Simulation summary

Cu<sub>3</sub>Ti (Fm-3m, no. 225) was studied in r2SCAN, where its volume of the conventional unit cell (Z = 4) equals 202.4 Å³.